crystal & symmetry & system & theory & result \\
\hline
trigonal NaCaMnBr$_{6}$ & P312, trigonal & - & r²SCAN+U+rVV10 & saturation magnetization 0.18 T; spin polarization P at the Fermi energy 100 % \\
orthorhombic La$_{3}$Ga$_{8}$ & Immm, orthorhombic & - & r2SCAN meta-GGA & electronic DOS at the Fermi energy 0.27 per eV per atom \\
monoclinic MgHg$_{2}$Te$_{3}$(010) surface & Cc, monoclinic & Hg$_{2}$Te$_{2}$ termination above MgHgTe$_{2}$, from the bulk band edges & HSE06 hybrid DFT & surface ionization energy 5.65 eV \\
Pb6SnSe7 & C2/m & neutral Pb-on-Se antisite (site 2 of 4), 42-atom cell & r2SCAN meta-GGA & average outward displacement of the defect's nearest neighbors 0.054 angstrom; maximum atomic displacement in the host lattice 0.125 angstrom \\